Simulation summary

1. RbTlGeS3 [C2/m]: r2SCAN+rVV10 shifted to the HSE06 gap RI (long-wavelength limit) 2.28, optical permittivity ε_opt 5.21, refractive index at 589 nm 2.43, birefringence in the long-wavelength limit 0.176, Δn at 589 nm 0.210, Vd 10
2. Pa-Ni-Bi compound Pa2NiBi4 [P-4m2]: r2SCAN+rVV10 ħω_p 2.50 eV, root-mean-square Fermi velocity 2.44 ×10⁵ m/s, product of resistivity and mean free path 27.6 ×10⁻¹⁶ Ω m², smallest principal plasma frequency 0.91 eV, ωp,max 2.99 eV, ρ × λ (best axis) 19.9 ×10⁻¹⁶ Ω m²
3. Gd2Al3Ge4 (gadolinium aluminum germanide) [Cmce]: r2SCAN meta-GGA formation energy from the elements -0.47 eV per atom
4. K2Cd2OSe2 [C2/m]: HSE06 hybrid DFT theoretical band gap 2.39 eV